Simulation summary

Calculations on CoPtSi (F-43m, #216) with DFT (r2SCAN) yield a sizes of spin moments (with spin-orbit coupling, Co) of 0.94 μB.
Calculations on CsFeIrO6 (P312, #149) with r2SCAN+U yield a sizes of spin moments (with spin-orbit coupling, Fe) of 3.79 μB and a sizes of spin moments (with spin-orbit coupling, Ir) of 0.29 μB.
Calculations on ZrAu (P4/mmm, #123) with DFT (r2SCAN) yield a sizes of spin moments (with spin-orbit coupling, Zr) of 0.44 μB.
With DFT (r2SCAN), we obtain for La21Fe8C12Sb7 (Fm-3m, #225) a sizes of spin moments (with spin-orbit coupling, Fe) of 1.71 μB.
With r2SCAN+U+rVV10, we obtain for TlCu2RuCl8 (P-1) a sizes of spin moments (with spin-orbit coupling, Cu) of 0.30 μB and a sizes of spin moments (with spin-orbit coupling, Ru) of 1.23 μB.
With r2SCAN+U, we obtain for CsTl2UCl6 (R3) a sizes of spin moments (with spin-orbit coupling, U) of 2.61 μB and a net spin moment (with spin-orbit coupling) of 2.90 μB per formula unit.
Calculations on NiRh9Ir2 (P4/mmm, #123) with DFT (r2SCAN) yield a sizes of spin moments (with spin-orbit coupling, Ni) of 0.87 μB.
With r2SCAN+U, we obtain for FePuF5 (C2/c, #15) a sizes of spin moments (with spin-orbit coupling, Fe) of 3.43 μB and a sizes of spin moments (with spin-orbit coupling, Pu) of 4.22 μB.
Calculations on NpIn3 (Pm-3m, #221) with DFT (r2SCAN) yield a sizes of spin moments (with spin-orbit coupling, Np) of 3.66 μB.
Calculations on Cs2TiI4 (Fmmm) with r2SCAN+U+rVV10 yield a sizes of spin moments (with spin-orbit coupling, Ti) of 1.70 μB.
Calculations on Rb2U3MoO12 (C2/m, #12) with r2SCAN+U yield a sizes of spin moments (with spin-orbit coupling, Mo) of 1.03 μB and a net spin moment (with spin-orbit coupling) of 1.98 μB per formula unit.
Calculations on UGeMoO6 (P4_2nm, #102) with r2SCAN+U yield a sizes of spin moments (with spin-orbit coupling, U) of 0.93 μB, a sizes of spin moments (with spin-orbit coupling, Mo) of 1.71 μB and a net spin moment (with spin-orbit coupling) of 3.93 μB per formula unit.
With r2SCAN+rVV10, we obtain for HgFe2S2 (I4/mmm, #139) a sizes of spin moments (with spin-orbit coupling, Fe) of 2.90 μB.
Calculations on Rb3Pb2CuCl9 (P-3m1, #164) with r2SCAN+rVV10 yield a sizes of spin moments (with spin-orbit coupling, Cu) of 0.43 μB.
With r2SCAN+rVV10, we obtain for Na3CePa2Se6 (C2/m, #12) a sizes of spin moments (with spin-orbit coupling, Ce) of 1.15 μB and a sizes of spin moments (with spin-orbit coupling, Pa) of 1.20 μB.
With r2SCAN+rVV10, we obtain for Cs2SrU2S7 (I4/mmm, #139) a sizes of spin moments (with spin-orbit coupling, U) of 1.05 μB.
Calculations on UBr3Cl (C2/m, #12) with r2SCAN+rVV10 yield a sizes of spin moments (with spin-orbit coupling, U) of 1.81 μB and a net spin moment (with spin-orbit coupling) of 1.91 μB per formula unit.
Calculations on Na2PuAgSb2 (Pmc2_1, #26) with r2SCAN+rVV10 yield a sizes of spin moments (with spin-orbit coupling, Pu) of 4.80 μB.
With DFT (r2SCAN), we obtain for Y2W4Ni3C3 (C2/c) a sizes of spin moments (with spin-orbit coupling, Ni) of 0.42 μB and a net spin moment (with spin-orbit coupling) of 1.30 μB per formula unit.
With r2SCAN+rVV10, we obtain for Na2EuInSb2 (Pmc21) a sizes of spin moments (with spin-orbit coupling, Eu) of 6.85 μB.
With r2SCAN+rVV10, we obtain for Tl2ScPaSe4 (P2/m, #10) a sizes of spin moments (with spin-orbit coupling, Sc) of 0.18 μB, a sizes of spin moments (with spin-orbit coupling, Pa) of 1.02 μB and a net spin moment (with spin-orbit coupling) of 1.84 μB per formula unit.
Calculations on Cr2Rh3Pt3 (Pmmm, #47) with DFT (r2SCAN) yield a sizes of spin moments (with spin-orbit coupling, Cr) of 3.01 μB.
Calculations on Cs2MnSn3O8 (R3m, #160) with r2SCAN+U yield a sizes of spin moments (with spin-orbit coupling, Mn) of 4.20 μB.
Calculations on CoIr3 (P4/mmm, #123) with DFT (r2SCAN) yield a sizes of spin moments (with spin-orbit coupling, Co) of 1.90 μB, a sizes of spin moments (with spin-orbit coupling, Ir) of 0.18 μB and a net spin moment (with spin-orbit coupling) of 2.03 μB per formula unit.